First-principles data

Task: estimate the DFT-r2SCAN result for TaW4Si10 in I4/mmm.
Answer: volume 13.6 Å³/atom

Task: estimate the r²SCAN+rVV10 with HSE06 band edges result for Sb2Te3 on GaSe.
Answer: electron barrier from the lower sheet into the upper -1.08 eV

Task: estimate the DFT-r2SCAN result for Ag5AuSn in C2/c.
Answer: states at Fermi level with spin-orbit coupling 0.29 per eV per atom

Q: What does DFT-r2SCAN give for CaIn2Ga in P4/mmm?
A: The states at the Fermi level per eV per atom of its element (Ca 3d) is 0.37, the states at the Fermi level per eV per atom of its element (In 5s) is 0.071, the states at the Fermi level per eV per atom of its element (In 5p) is 0.29, the states at the Fermi level per eV per atom of its element (Ga 4s) is 0.097 and the states at the Fermi level per eV per atom of its element (Ga 4p) is 0.33.